First-principles data

Q: What does r²SCAN give for FeRuRhSn (F4̄3m, No. 216)?
A: The Drude plasma energy ħΩ_p is 4.08 eV, the RMS Fermi velocity is 4.28 ×10⁵ m/s, the ρ0λ product is 18.5 ×10⁻¹⁶ Ω m² and the current spin polarization is 85 %.

Task: estimate the r²SCAN result for Cr2PdPt9 (P4/mmm).
Answer: atomic volume 14.9 Å3/atom

Task: estimate the r²SCAN result for LaNi₂Cu₉ (I4₁/amd, No. 141).
Answer: mean Bader effective charge QB of La 1.60 e, mean Bader effective charge QB of Ni -0.22 e and mean Bader effective charge QB of Cu -0.13 e

Q: What does r²SCAN give for V₄GaAsN₂ (P6̄m2, No. 187)?
A: The free-carrier plasma energy without interband screening is 3.39 eV, the lowest principal unscreened plasma frequency is 2.58 eV, the lowest plasmon energy is 17.03 eV, the −Re(ε)/Im(ε) at a wavelength of 633 nm is 0.02, the solar absorptance of an opaque sample is 41 % and the visible light transmittance of a 10 nm film is 23 %.

Q: What does r²SCAN give for BaNi₂Si₂ (P4/nmm, No. 129)?
A: The imaginary part of the interband dielectric function at 0.5 eV is 26, the imaginary part of the interband dielectric function at 0.75 eV is 16, the imaginary part of the interband dielectric function at 1 eV is 23, the imaginary part of the interband dielectric function at 1.25 eV is 16, the imaginary part of the interband dielectric function at 1.5 eV is 15 and the imaginary part of the interband dielectric function at 2 eV is 14.

Q: What does r2SCAN+rVV10 give for Ba₂GaBiSb (Pmmn, No. 59)?
A: The volume-normalized absorption cross section of a small nanosphere in water (400–700 nm) is 15 μm²/μm³ and the volume-normalized absorption cross section of a small nanosphere in water (700–1350 nm) is 6.5 μm²/μm³.

Q: What does r²SCAN give for K2Pd3As (R-3m)?
A: The magnitude of CQ(As) is 45.7 MHz and the frequency of the uppermost As NQR line is 22.8 MHz.

Task: estimate the r2SCAN shifted to the HSE06 gap result for Ho3CuSiSe7 (P63).
Answer: RI (long-wavelength limit) 2.77, clamped-ion dielectric permittivity ε(∞) 7.70, RI at 589 nm 3.01, Δn(λ → ∞) 0.066, birefringence (λ = 589 nm) 0.102 and direct absorption onset at α = 1 μm⁻¹ 2.88 eV

Q: What does LDA give for InSnBi (F4̄3m, No. 216)?
A: The atomic volume is 32.1 Å3/atom.

Q: What does HSE06+SOC give for electron transport in La₄Ti₃O₁₂ (R3̄, No. 148)?
A: The thermopower at 300 K for a doping level of 1e+18 cm⁻³ is -712 μV K⁻¹, the thermopower at 300 K for a doping level of 1e+19 cm⁻³ is -515 μV K⁻¹, the thermopower at 300 K for a doping level of 1e+20 cm⁻³ is -327 μV K⁻¹ and the thermopower at 300 K for a doping level of 1e+21 cm⁻³ is -175 μV K⁻¹.

Task: estimate the r2SCAN+rVV10 with HSE06 band edges result for W-site Nb in ordered W₀.₅Mo₀.₅S₂ (P6̄m2, No. 187) (in the growth that favours it most).
Answer: defect formation energy at mid-gap -0.24 eV

Q: What does r²SCAN give for NdCdGa (P-62m)?
A: The volume-normalized absorption cross section of a small nanosphere in water (400–700 nm) is 12 μm²/μm³ and the volume-normalized absorption cross section of a small nanosphere in water (700–1350 nm) is 3.9 μm²/μm³.

Q: What does r2SCAN with HSE06 band edges give for O-site N in Sr₆Al₇O₁₆F (I4̄2d, No. 122) (site 16e at 0.04 0.2 0.73, in the growth that favours it most)?
A: The formation energy at the VBM for charge state 0 is 2.21 eV and the formation energy at the VBM for charge state -1 is 4.97 eV.

Q: What does r²SCAN give for ZrFeAl (Imma, No. 74)?
A: The elastic stiffness constant C11 is 268 GPa, the elastic stiffness constant C12 is 49.3 GPa, the elastic stiffness constant C13 is 45.2 GPa, the elastic stiffness constant C22 is 236 GPa, the elastic stiffness constant C23 is 84.3 GPa and the elastic stiffness constant C33 is 210 GPa.

Task: estimate the r2SCAN+rVV10 result for KC₄ (Immm, No. 71).
Answer: ρ 1.52 g/cm3, E_hull (compound itself excluded from the hull) 10 meV/atom, cohesive energy 6.38 eV per atom and DOS at EF 0.29 per eV per atom

Q: What does r²SCAN give for Ta₃Zn₃C (Fd3̄m, No. 227)?
A: The formation energy per atom is -0.39 eV per atom.

Task: estimate the r²SCAN result for the marcasite ruthenium diphosphide(101) surface (P termination above Ru).
Answer: work function φ 4.97 eV

Task: estimate the r2SCAN+D3(BJ) result for P substituting for Sb (site 3 of 4) in Bi2Sb4Se4Te5 (P1) (1 in 8).
Answer: lattice constant a 4.189 Å, b-axis lattice constant 10.42 Å, lattice constant c 11.08 Å, average nearest-neighbor distance at the 6-coordinate dopant site 2.944 Å and change in average atomic volume -1.001 %

Q: What does r2SCAN+rVV10 give for Sb4PTe7 (P-3m1)?
A: The imaginary part of the interband dielectric function at 3 eV is 9.7 and the imaginary part of the interband dielectric function at 5 eV is 2.3.

Q: What does r²SCAN give for IrS2 (C2/m)?
A: The L* (CIELAB colour) is 70, the a* value is -1, the colour coordinate b* is -3 and the CIE 1976 a,b chroma is 3.

Q: What does r²SCAN give for TaRhIrPt (Pmmm, No. 47)?
A: The Vzz at the Ta nucleus is 3.30 ×10²¹ V/m², the magnitude of CQ(Ta) is 253 MHz, the frequency of the uppermost Ta NQR line is 54.1 MHz, the Vzz at the Rh nucleus is 2.33 ×10²¹ V/m² and the quadrupole asymmetry parameter for rhodium is 0.76.

Q: What does r2SCAN+rVV10 give for Cd2PtBr8 (C2/m)?
A: The electron effective mass mn* (density of states) is 6.5 mₑ, the CB effective density of states at 300 K is 4.2e+20 cm⁻³, the E_CB2 − E_CB1 is 0.11 eV, the effective mass of a hole (m*h) is 2.9 mₑ, the mdh* is 7.2 mₑ and the valence band effective density of states Nv at 300 K is 4.8e+20 cm⁻³.

Task: estimate the r2SCAN+rVV10 result for amorphous silicon lanthanum oxynitride (La/(Si+La) = 0.24, N/(N+O) = 0.18) (remark: a learned potential made the glass).
Answer: Cahill-Watson-Pohl minimum thermal conductivity at T = 300 K 0.99 W/mK, Cahill-Pohl lower limit to the thermal conductivity at high T 1.1 W/mK, longitudinal sound speed cL 5.45 km s⁻¹ and transverse sound speed cT 3.14 km s⁻¹

Task: estimate the M06-SX result for BaYZn₂Ge₂ (P3̄m1, No. 164).
Answer: density of states N(E) averaged over approximately EF ± 0.2 eV 0.461 states/eV per atom

Task: estimate the r2SCAN+rVV10 result for Sn₄SI₆ (C2/m, No. 12).
Answer: computed Eg 1.38 eV

Task: estimate the r²SCAN result for Sr₃Hf₂PbO₉ (P3̄m1, No. 164) (on the lattice of Ba3Hf2PbO9).
Answer: average nearest-neighbor distance 2.261 Å and ⟨d⟩ from the Sr site to its 12 NNs 2.978 Å

Task: estimate the r2SCAN+rVV10 result for the In₂O₃(011̄2) (corundum type)–Ni(111) interface (remark: this method failed a lab check: a work of adhesion's change between two substrates).
Answer: interfacial work of separation 2.12 J/m2, adhesion energy Wad (capped at twice the metal's surface energy) 2.12 J/m2 and Young contact angle θY 98 degrees

Q: What does r2SCAN+U+rVV10 give for NaCuNpCl6 (P-31c)?
A: The energy above the convex hull is 16 meV/atom, the ρ is 3.99 g/cm3 and the formation energy per atom including spin-orbit coupling is -1.789 eV per atom.

Task: estimate the TM result for Hf₅Mg (P4/mmm, No. 123).
Answer: formation energy per atom 0.06 eV per atom

Task: estimate the r2SCAN+rVV10 result for CdCON₂H₄Cl₂ (P1̄, No. 2).
Answer: elastic stiffness constant C44 11.3 GPa, elastic stiffness constant C55 8.0 GPa, elastic stiffness constant C66 6.5 GPa, elastic stiffness constant C14 -1.0 GPa, elastic stiffness constant C15 -3.2 GPa and elastic stiffness constant C16 0.0 GPa

Task: estimate the r²SCAN result for Mg₃Pt₂ (Immm, No. 71).
Answer: L* (CIELAB colour) 73, a* value 5, colour coordinate b* -3 and CIE 1976 a,b chroma 6

Task: estimate the r2SCAN+rVV10 result for SnSbTe₃ (P2₁/m, No. 11).
Answer: elastic stiffness constant C11 57.0 GPa, elastic stiffness constant C12 28.5 GPa, elastic stiffness constant C13 23.2 GPa, elastic stiffness constant C22 56.2 GPa, elastic stiffness constant C23 25.3 GPa and elastic stiffness constant C33 42.8 GPa